DFT results

We ran r2SCAN on Pd2Pb3 (space group P63/mmc) and found that its total magnetic moment is 0.00 μB per formula unit. When Na3AuS2 (space group R-3c) is calculated with r2SCAN+rVV10, the magnetic moment is 0.00 μB per formula unit. We ran r2SCAN on Ag2CdSnTe3S (space group Cm) and found that its total magnetic moment per formula unit is 0.00 μB. When AgMn(SO4)2 (space group C2/m) is calculated with r2SCAN+U, the total magnetic moment is 0.00 μB/formula unit. When SrNi2Zn3 (space group P4/nmm) is calculated with r2SCAN+rVV10, the total magnetic moment is 0.00 μB per formula unit. When Li3SiBO5 (space group P21) is calculated with r2SCAN, the total magnetic moment is 0.00 μB/formula unit. When K2CuAuO2 (space group Imm2) is calculated with HSE06+D3, the total magnetic moment per formula unit is 0.00 μB. We ran HSE06 on CdSnSiO5 (space group C2/c) and found that its total magnetic moment is 0.00 μB/formula unit.